| Formula | Symmetry | Method | Result |
|---|---|---|---|
| tetragonal Tl4WO5 (thallium tungsten oxide) | #79 | PBEsol | volume of the conventional unit cell 353.1 Å³; number of formula units Z 2 |
| In3Al2P2As3 | Cm | PBEsol | volume of the conventional unit cell 496.4 Å³; number of atoms in the cell 20 |
| rhombohedral GaAl3P2Bi2 | #160 | r2SCAN+SOC | volume of the conventional unit cell (hexagonal axes, 24 atoms) 621.6 Å³ |
| spinel LiTi2S4 | - | PET-OMat-S (machine-learned potential) | volume of the conventional unit cell (Z = 8) 1050 Å³ |
| cubic LaPdP (lanthanum palladium phosphide) | #216 | rSCAN | volume of the conventional unit cell (Z = 4) 275.9 Å³; volume per atom 22.99 Å³ |
| β-PbO2 | #136 | r²SCAN | volume of the conventional unit cell 84.60 Å³; number of formula units Z 2 |
| trigonal NiSiTeO6 | #149 | HSE06 | volume of the conventional unit cell 90.45 Å³; number of atoms in the cell 9; volume per atom 10.05 Å³ |
| monoclinic K2MnBr4Cl2 | #12 | r2SCAN+U+rVV10 | volume of the conventional unit cell 497.2 Å³; number of atoms in the cell 18 |
| monoclinic ZnBeSi2O6 | #5 | r²SCAN | volume of the conventional unit cell 243.8 Å³; number of atoms in the cell 20; volume per atom 12.19 Å³ |
| Ni3In2Sn | P6/mmm | PBEsol | volume of the conventional unit cell 100.4 Å³; number of atoms in the cell 6 |
| orthorhombic WZrS4 (tungsten zirconium sulfide) | #17 | MACE-MPA-0 (machine-learned potential) | volume of the conventional unit cell (Z = 2) 319.1 Å³; volume per atom 26.59 Å³ |
| cubic Ru2ZrGe (ruthenium zirconium germanide) | #225 | r²SCAN | volume of the conventional unit cell 243.5 Å³; number of atoms in the cell 16; volume per atom 15.22 Å³ |
| LaMgZn11 | C2/m | r²SCAN | volume of the conventional unit cell 423.5 Å³; number of atoms in the cell 26 |
| scheelite-type CaZnF4 | - | PBEsol | volume of the conventional unit cell (Z = 4) 302.9 Å³ |
| rhombohedral La2Mn2Co15 intermetallic | #166 | r²SCAN | volume of the conventional unit cell (hexagonal axes, Z = 3) 765.5 Å³ |
| Sr2CuO2Cl | R-3m | r²SCAN | volume of the conventional unit cell (hexagonal axes) 382.7 Å³; number of formula units Z 3; volume per atom 21.26 Å³ |
| monoclinic BaMo3(OH)S3 | #11 | r²SCAN | volume of the conventional unit cell 346.9 Å³; number of formula units Z 2 |
| trigonal NbMo5N6 (niobium molybdenum nitride) | #164 | PBE | volume of the conventional unit cell 122.1 Å³; number of formula units Z 1; volume per atom 10.17 Å³ |
| orthorhombic V5Cu intermetallic | #65 | PBEsol | volume of the conventional unit cell (Z = 2) 152.1 Å³ |
| monoclinic Zr6Sn3N2 (zirconium tin nitride) | #12 | r²SCAN | volume of the conventional unit cell 426.0 Å³; number of atoms in the cell 22 |
| rhombohedral NiMo2O7 (nickel molybdenum oxide) | #148 | r2SCAN+U | volume of the conventional unit cell (hexagonal axes) 540.3 Å³; number of atoms in the cell 30 |
| monoclinic ZrPtS2Se2 | #10 | PBE+D3(BJ) | volume of the conventional unit cell (Z = 1) 123.5 Å³; volume per atom 20.59 Å³ |
| cubic Ti3Pt intermetallic | #223 | LAK | volume of the conventional unit cell (8 atoms) 130.5 Å³; volume per atom 16.31 Å³ |
| rhombohedral Bi8Te3 (bismuth telluride) | #166 | PBEsol | volume of the conventional unit cell (hexagonal axes) 1122 Å³; number of formula units Z 3 |